DFT results

With r²SCAN+rVV10, we obtain for Sc3InN(111)/ZrS2(0001) a shortest distance across of 2.56 Å and an interface dipole of -1.38 eV.
Calculations on PrH2(111)/Ga7Te10(01-12) with r²SCAN+rVV10 yield a shortest distance across of 2.96 Å and an interface dipole of -1.73 eV.
With r²SCAN+rVV10, we obtain for ZrSi2(021)/La2O2S(0001) a shortest distance across of 1.75 Å and an interface dipole of 2.07 eV.
With r²SCAN+rVV10, we obtain for MgAu(110)/CdZnTe2(100) [zincblende (110)] a shortest distance across of 2.76 Å and an interface dipole of -0.420 eV.
With r²SCAN+rVV10, we obtain for P6222 NbGe2(0001) on P-3c1 Mg4Ta2O9(0001) a shortest distance across of 2.23 Å and an interface dipole of 1.96 eV.
Calculations on RuAl(111)/BaF2(111) with r²SCAN+rVV10 yield a shortest distance across of 2.13 Å and an interface dipole of 1.91 eV.
With r²SCAN+rVV10, we obtain for Ta(100)/zinc-blende BN(110) a shortest distance across of 2.09 Å and an interface dipole of -1.28 eV.
Calculations on ZrTe3(001)/InGaAs2(100) [zincblende (110)] with r²SCAN+rVV10 yield a shortest distance across of 3.26 Å and an interface dipole of -0.113 eV.
With r²SCAN+rVV10, we obtain for ZrN(100)/monoclinic HfO2(11-1) a shortest distance across of 2.10 Å and an interface dipole of -0.73 eV.
With r²SCAN+rVV10, we obtain for hexagonal La(0001)/KTbS2(10-14) a shortest distance across of 2.90 Å and an interface dipole of 0.82 eV.
Calculations on ZnTe(110)/SiO2(100) (P41212) with r²SCAN+rVV10 yield a shortest distance across of 1.83 Å.
Calculations on Fm-3m Al(100) on Fm-3m PbSe(100) with r²SCAN+rVV10 yield a shortest distance across of 2.72 Å.